AgRhF₆ (space group P2₁/c, no. 14) | DFT-HSE06 | size of the largest magnetic moment inside any rhodium atomic sphere: 0.64 μB | size of the largest magnetic moment inside any silver atomic sphere: 0.62 μB | size of the largest magnetic moment inside any fluorine atomic sphere: 0.11 μB
RbK₂CrF₈ (space group P2/m, no. 10) | DFT-HSE06 | size of the largest magnetic moment inside any chromium atomic sphere: 1.63 μB | size of the largest magnetic moment inside any fluorine atomic sphere: 0.48 μB
Rb₂ZnF₆ (space group Fm-3m, no. 225) | DFT-HSE06 | size of the largest magnetic moment inside any zinc atomic sphere: 0.42 μB | size of the largest magnetic moment inside any fluorine atomic sphere: 0.26 μB
Ba₃Fe₂HfO₈ (space group P-3m1, no. 164) | DFT-HSE06 | size of the largest magnetic moment inside any iron atomic sphere: 3.67 μB | size of the largest magnetic moment inside any oxygen atomic sphere: 0.26 μB